Computed values

## cubic InVNb6 (Pm-3)
DFT-r2SCAN results
elastic constant (C11): 278 GPa
elastic constant (C12): 110 GPa
elastic constant (C44): 57.4 GPa

## amorphous As5Te58S37 (at.%)
r²SCAN+rVV10 results
remark: a learned potential made the glass
density: 4.63 g/cm³

## rhombohedral ZnRh3Ca2 (R-3m)
DFT-PBEsol results
elastic constant C33: 196.6 GPa
elastic constant C44: 38.11 GPa
Poisson's ratio (Hill average): 0.333
longitudinal speed of sound in a polycrystal: 4.948 km/s
transverse speed of sound in a polycrystal: 2.478 km/s
elastic Debye temperature: 320.2 K

## cubic Ba4O3 (P-43m), fluorine-for-oxygen substitution
r²SCAN+rVV10 with HSE06 band edges results
zero phonon line (electron capture at charge +1): 0.25 eV
relaxation energy (electron capture at charge +1): 0.25 eV
mean phonon energy (electron capture at charge +1): 16 meV
lower bound on the Huang Rhys factor (electron capture at charge +1): 15.3
classical barrier to nonradiative capture (electron capture at charge +1): 0.00 eV

## mixed-valence perovskite AuCsI3, on the r2SCAN+rVV10 structure
DD-r²SCANH results
computed least direct gap: 0.82 eV
experimental value: optical gap = 1.31 eV (distorted perovskite, optical reflectivity)

## orthorhombic MoSrO4 (Cmcm)
DFT-r2SCAN results
electron density of states mass: 1.6 m_e
effective density of conduction states at 300 K: 5.2e+19 per cm³
distance to the next conduction band: 0.31 eV
hole mass: 4.7 m_e
hole density of states mass: 5.8 m_e
effective density of valence states at 300 K: 3.5e+20 per cm³

## tetragonal SnCu2Ag (P4mm)
PET-OMat-S (machine-learned potential) results
elastic constant C44: 13.58 GPa
Poisson's ratio (Hill average): 0.407
longitudinal speed of sound in a polycrystal: 3.448 km/s
transverse speed of sound in a polycrystal: 1.368 km/s
elastic Debye temperature: 180.6 K

## defect chalcopyrite Ga2CdS4 (I-4)
DFT-r2SCAN results
remark: signs depend on the cell's orientation
electrons' part of the Pockels coefficient (r41): -2.27 pm/V
electrons' part of the Pockels coefficient (r63): -2.26 pm/V
electrons' part of the Pockels coefficient (r13): 0.35 pm/V
electrons' part of the Pockels coefficient (r51): 0.35 pm/V

## orthorhombic Y2TeS2 (Immm)
HSE06+D3 results
formation energy: -2.14 eV/atom

## K2Fe3(P2O7)2·2H2O (P21/c)
r²SCAN+U results
nearest neighbours (H–O): 0.98 Å
nearest neighbours (P–O): 1.50 Å
nearest neighbours (Fe–O): 2.03 Å
nearest neighbours (K–O): 2.72 Å

## MgPd2In (Fm-3m)
DFT-r2SCAN results
shear modulus: 36.1 GPa
Young's modulus: 98.7 GPa
Poisson ratio: 0.37
density: 8.81 g/cm³
hydrostatic bulk modulus: 123 GPa
universal anisotropy index: 3.9

## NiSn (P63/mmc), elements: metals
DFT-r2SCAN results
remark: another defect is cheaper
energy of the cheapest swap of two unlike atoms: 3.66 eV